Computed values

crystal & space group & method & remark & result \\
\hline
ordered Mg$_{0.5}$Cd$_{0.5}$I & P6$_3$/mmc & DFT (PBEsol) & doubtful: two programs disagree under PBEsol & cell volume 323.1 Å³; number of atoms in the cell 8 \\
ordered Cd$_{0.5}$Hg$_{0.5}$Se$_{0.75}$S$_{0.25}$ & Pm & SevenNet-0 (machine-learned potential) & - & unit cell volume (8 atoms) 235.7 Å³; volume per atom 29.46 Å³ \\
BiCa$_2$O$_6$Ta & Pmm2 & SevenNet-0 (machine-learned potential) & - & conventional cell volume (Z = 1) 167.9 Å³ \\
GeSiO4 & P21 & PET-OMat-S+D3(BJ) (machine-learned potential) & - & volume of the unit cell 169.6 Å³; number of formula units Z 2; volume per atom 14.13 Å³ \\
CaS$_4$Sr$_3$ & Cmmm & DFT (PBEsol) & - & unit cell volume 408.6 Å³; number of formula units Z 2 \\
BrIYb & I4/m & r2SCAN+rVV10 & - & unit cell volume (Z = 8) 940.3 Å³ \\
Mo$_2$Se$_7$TeW$_2$ & P3m1 & PBE+D3(BJ) & - & unit cell volume 243.6 Å³; number of formula units Z 1 \\
ilmenite-type LiNbO$_3$ & R$\bar{3}$ & MACE-MPA-0 (machine-learned potential) & - & unit cell volume (hexagonal axes, Z = 6) 352.5 Å³ \\
Cl$_6$Cs$_2$HgMo & R$\bar{3}$m & r2SCAN+U+rVV10 & - & cell volume V (hexagonal axes) 1847 Å³; number of formula units Z 6 \\
GaAl3P3As & R3m & DFT-LDA & - & volume of the unit cell (hexagonal axes) 494.2 Å³; number of atoms in the cell 24; volume per atom 20.59 Å³ \\
AlNi$_6$W & P4/mmm & r2SCAN meta-GGA & - & unit cell volume (Z = 1) 90.32 Å³; volume per atom 11.29 Å³ \\
TaZr$_5$ & P$\bar{6}$2m & DFT (PBEsol) & - & volume of the unit cell 129.4 Å³; number of atoms in the cell 6 \\
Rb2Te5 & Cmcm & r2SCAN+rVV10 & - & unit cell volume (Z = 4) 1084 Å³ \\
ordered NbAs$_{0.4}$P$_{0.6}$ & P$\bar{6}$m2 & N12 & - & conventional cell volume (10 atoms) 157.5 Å³ \\
BaF$_4$Mg & Cmc2$_1$ & r2SCAN meta-GGA & - & volume of the unit cell 347.5 Å³; number of formula units Z 4; volume per atom 14.48 Å³ \\
AlAs$_4$BGa$_2$ & Pm & DFT (PBE) & - & unit cell volume (8 atoms) 168.7 Å³ \\
SrTiO2Se & Pmm2 & SevenNet-0 (machine-learned potential) & doubtful: it relaxed to a cell whose proportions differ from the given one's by over 8% & unit cell volume 91.19 Å³; number of atoms in the cell 5 \\
TiMo2 & I4/mmm & DFT (PBE) & - & cell volume V (Z = 2) 95.21 Å³ \\
NpO3 & I4/mcm & r2SCAN meta-GGA & - & conventional cell volume 273.6 Å³; number of atoms in the cell 16; volume per atom 17.10 Å³ \\
ordered ZnS$_{0.5}$Se$_{0.5}$ & Cm & Stillinger-Weber (force field) & - & unit cell volume 515.2 Å³; number of atoms in the cell 24 \\
AgAuIn$_2$Se$_2$Te$_2$ & C2 & r2SCAN+rVV10 & - & volume of the conventional unit cell (16 atoms) 482.9 Å³; volume per atom 30.18 Å³ \\
AgHf$_7$Pd$_{16}$Sn$_8$ & Fm$\bar{3}$m & r2SCAN meta-GGA & - & cell volume (Z = 4) 2249 Å³ \\
CdSn2As2 & R-3m & DFT (PBEsol) & - & volume of the conventional unit cell (hexagonal axes, 15 atoms) 357.7 Å³ \\
N$_2$VWZr & Cc & r2SCAN meta-GGA & - & unit-cell volume 234.9 Å³; number of atoms in the cell 20 \\
Co & Fm$\bar{3}$m & r2SCAN meta-GGA & - & unit-cell volume (4 atoms) 43.36 Å³; volume per atom 10.84 Å³ \\
PbSO3 & P21/m & LAK & - & unit-cell volume 149.5 Å³; number of formula units Z 2 \\
PbGaGeH & P3m1 & DFT (PBEsol) & - & cell volume (Z = 1) 73.41 Å³ \\
Y$_6$Zn$_5$ & Immm & r2SCAN meta-GGA & - & cell volume V 532.2 Å³; number of atoms in the cell 22 \\
zinc-blende SiGe & F-43m & SCAN & - & cell volume V 170.6 Å³; number of atoms in the cell 8 \\
O$_3$PbSe & R3m & r2SCAN+rVV10 & - & unit cell volume (hexagonal axes, Z = 3) 245.9 Å³; volume per atom 16.39 Å³ \\
ordered Mg$_{0.25}$Cd$_{0.25}$Zn$_{0.5}$Te$_{0.5}$S$_{0.5}$ & Cm & r2SCAN meta-GGA & - & volume of the conventional unit cell (16 atoms) 418.7 Å³ \\
NiCu2Si & I4/mmm & MACE-MPA-0 (machine-learned potential) & - & volume of the unit cell (8 atoms) 91.39 Å³ \\